First-principles data

According to DFT (r2SCAN), CaCo6As4 [P-6m2] has a shear modulus of 82.8 GPa, a Young's modulus of 206 GPa, a Poisson ratio of 0.24, a density of 7.88 g/cm³, a hydrostatic bulk modulus of 133 GPa and a universal anisotropy index of 0.05.
According to DFT (PBEsol), the CrRh(1 0 0) surface [Cmmm] (5.7 Å film) has a surface energy of 3.02 J/m².
According to DFT (r2SCAN), Ba3Sr4Ag2 [C2/m] has an electrons per atom (filled shells, Ba 5p) of 6.0, a band centre from the Fermi level (filled shells, Ba 5p) of -14.76 eV, an electrons per atom (filled shells, Ag 4d) of 9.9 and a band centre from the Fermi level (filled shells, Ag 4d) of -5.09 eV.
According to DFT (r2SCAN), SrPb2PtO6 [P21/c] has a permittivity at 633 nm (ε1) of 3.2 and a permittivity at 633 nm (ε2) of 2.2.
At the r2SCAN+rVV10 level, melt-quenched amorphous 25.8Al2O3-34MgO-22.6HfO2-17.6SiO2 (mol%) (remark: a learned potential made the glass; this method failed its lab check; its conductivities tend to be low) shows a Allen-Feldman thermal conductivity at 300 K of 1.01 W/(m K) and a thermal diffusivity at 300 K of 0.419 mm²/s.
At the DFT (PBEsol) level, the neutral point defect V_Ca (site 1 of 2) in Ca4HfNb3N8 [R-3m] (32-atom cell) shows a density of states within about 0.4 eV of the Fermi level of 0.243 states/eV per atom.
At the hybrid DFT (HSE06) level, N on I's site in α-TiNI [Pmmn] (remark: further charges may be stable) shows a transition level above valence band (0/-2) of 0.37 eV and a transition level below conduction band (0/-2) of 0.18 eV.
At the DFT (r2SCAN) level, Zr4ZnSi [P4/mcc] shows a field gradient Vzz (Zr) of 6.64 ×10²¹ V/m², a field gradient's asymmetry (Zr) of 0.03, a quadrupole coupling size (Zr) of 28.3 MHz, a highest NQR line (Zr) of 8.48 MHz, a field gradient Vzz (Zn) of 5.06 ×10²¹ V/m² and a field gradient's asymmetry (Zn) of 0.00.
At the hybrid DFT (HSE06) level, Ba5SrAuScHf2Ti2O18 [I-4m2] shows a bulk modulus in HSE06 of 166 GPa, a shear modulus in HSE06 of 102 GPa and a Young's modulus in HSE06 of 254 GPa.
At the DFT (r2SCAN) level, the (010) surface of Ca3Pd2Sn3 [C2/m] (6.9 Å film) shows a surface energy of 1.13 J/m².
According to DFT (r2SCAN), an IrSn contact on BeTe(001) has an interface energy of 0.82 J/m².
At the a dielectric-dependent hybrid with spin–orbit coupling level, the junction between SrHf0.5Ti0.5O3 and Ba0.5Ca0.5TiO3 on a (001) Ba0.5Ca0.5TiO3 substrate shows a hole barrier from the first layer into the second of -0.514 eV, a theoretical first layer's gap of 4.806 eV and a theoretical second layer's gap of 3.390 eV.